{"formula": "IrOs4Ru2", "sg": "P63/mmc, #194", "xc": "DFT (r2SCAN)", "magnetic moment [μB/formula unit]": 0.00}